We ran r2SCAN+rVV10 on hafnium silicon oxynitride glass (Si/(Hf+Si) = 0.38, N/(N+O) = 0.41) (remark: a learned potential made the glass) and found that its clamped-ion relative permittivity is 4.63 and its static dielectric constant κ is 17.5.
We ran r2SCAN+rVV10 on Ta0.72W0.28O2.64 glass (remark: a learned potential made the glass) and found that its clamped-ion relative permittivity is 4.03 and its static dielectric constant κ is 18.9.
We ran r2SCAN+rVV10 on Si0.18As0.19Sb0.05Se0.58 glass (remark: a learned potential made the glass) and found that its clamped-ion relative permittivity is 6.07 and its static dielectric constant κ is 8.88.